Calculated properties

Compound  Space group  Functional  Result
SrZnC2O6  R-3  r2SCAN  cell volume (hexagonal axes) 348.1 Å³; number of atoms in the cell 30
Ac2 Na3 O12 Ta3  R-3  HSE06  unit-cell volume (hexagonal axes, 60 atoms) 786.0 Å³
Ru7Co  R-3m  PBEsol  unit-cell volume (hexagonal axes, 24 atoms) 321.4 Å³
MnZn5In11AlSn6Sb24  P1  r2SCAN+rVV10  volume of the conventional unit cell 1572 Å³; number of formula units Z 1; volume per atom 32.75 Å³
delta-Al3Ni2  P-3m1  mBEEF  unit-cell volume 66.81 Å³; number of atoms in the cell 5
Au1 Ga3 Hf4  Pmm2  r2SCAN  cell volume 151.6 Å³; number of formula units Z 1; volume per atom 18.95 Å³
Mg9Ge5  P63/m  r2SCAN  cell volume (28 atoms) 555.8 Å³
Al2 Cu1 Ga1  Cmcm  PBEsol  unit cell volume (16 atoms) 248.2 Å³
Mo3 N4 P1  Cm  r2SCAN+rVV10  volume of the conventional unit cell (Z = 18) 1518 Å³
ScIr3B2  P6/mmm  PBEsol  unit cell volume 76.20 Å³; number of atoms in the cell 6
CdP2  Pna21  HSE06  unit cell volume 281.1 Å³; number of atoms in the cell 12; volume per atom 23.43 Å³
O2 Sn1 Zn1  P3m1  vdW-DF-C09  unit cell volume 179.7 Å³; number of formula units Z 3
As4 Mo1 Ta1 W2  Amm2  PET-MAD-S 1.6 (machine-learned potential)  conventional cell volume (Z = 2) 263.5 Å³
Ti  P6/mmm  PET-OMAD-S (machine-learned potential)  unit cell volume 49.36 Å³; number of atoms in the cell 3; volume per atom 16.45 Å³
Ag2 Si1 Sn1  Pmn21  r2SCAN  cell volume V 160.0 Å³; number of formula units Z 2; volume per atom 20.01 Å³
Al2 As1 In1 P2  Imm2  SCAN+rVV10  conventional cell volume (Z = 2) 271.1 Å³